Compound & Symmetry & System & Functional & BEEF-vdW decomposition energy ΔE_d (compound minus competing-phase mixture) [meV atom⁻¹] \\
\hline
C54 TiGe2 & Fddd & compare: mixture & BEEF-vdW against the same mixture & 21 \\